Computed values

According to HSE06, CaNiSi2 (space group P63/mmc) has a DOS within ~0.2 eV of EF of 0.247 states/eV per atom.